Simulation summary

According to r2SCAN+rVV10, C16H8F4I2N2O2 [P-1] has a main component V$_{zz}$ of the EFG tensor at O of 25.2 ×10²¹ V/m², an asymmetry parameter of the electric field gradient at O of 0.43, a magnitude of the O quadrupole coupling constant of 15.6 MHz, an O NQR frequency ν$_{NQR}$ (highest line) of 4.53 MHz, a main component V$_{zz}$ of the EFG tensor at N of 3.67 ×10²¹ V/m² and an asymmetry parameter of the electric field gradient at N of 0.07.

At the r²SCAN level, CsY(SeO$_{3}$)$_{2}$ [Pa-3] shows a main component V$_{zz}$ of the EFG tensor at Cs of -7.22 ×10²¹ V/m², an asymmetry parameter of the electric field gradient at Cs of 0.00, a magnitude of the Cs quadrupole coupling constant of 0.598 MHz, a Cs NQR frequency ν$_{NQR}$ (highest line) of 0.128 MHz, a main component V$_{zz}$ of the EFG tensor at Y of 3.68 ×10²¹ V/m² and an asymmetry parameter of the electric field gradient at Y of 0.00.

According to r2SCAN+rVV10, CsAgBiBr5 [C2/c] has a main component V$_{zz}$ of the EFG tensor at Bi of 14.5 ×10²¹ V/m², an asymmetry parameter of the electric field gradient at Bi of 0.18, a magnitude of the Bi quadrupole coupling constant of 148 MHz and a Bi NQR frequency ν$_{NQR}$ (highest line) of 24.7 MHz.

According to r2SCAN+rVV10, C6H8ClCuN2 [C2/c] has a main component V$_{zz}$ of the EFG tensor at Cu of -6.24 ×10²¹ V/m², an asymmetry parameter of the electric field gradient at Cu of 0.91, a magnitude of the Cu quadrupole coupling constant of 33.2 MHz, a Cu NQR frequency ν$_{NQR}$ (highest line) of 18.7 MHz, a main component V$_{zz}$ of the EFG tensor at Cl of -6.35 ×10²¹ V/m² and an asymmetry parameter of the electric field gradient at Cl of 0.32.